Calculated properties

r2SCAN+rVV10 predicts that C₁₄H₁₉NO₅ in P1 has an energy separation ΔE to the next valence band of 0.12 eV.
r2SCAN+rVV10 predicts that C₁₆H₁₂N₂O in P1̄ has an energy separation ΔE to the next valence band of 0.01 eV.
r2SCAN+rVV10 predicts that TlCu₂Br₂Cl in Cmcm has an energy separation ΔE to the next valence band of 0.00 eV.
DFT-r2SCAN predicts that Rb₂(HF)(BF₄)F in Cm has an energy separation ΔE to the next valence band of 0.00 eV.
r2SCAN+rVV10 gives Bi₄SnSe₇ in P3̄m1 an energy separation ΔE to the next valence band of 0.12 eV.
DFT-r2SCAN gives Ba₂ZnB₆O₁₂ in P1̄ an energy separation ΔE to the next valence band of 0.14 eV.
DFT-r2SCAN gives Na₂CeMgS₄ in P2/m an energy separation ΔE to the next valence band of 0.01 eV.
r2SCAN+rVV10 predicts that Hg₂GeS₄ in I4̄2m has an energy separation ΔE to the next valence band of 0.00 eV.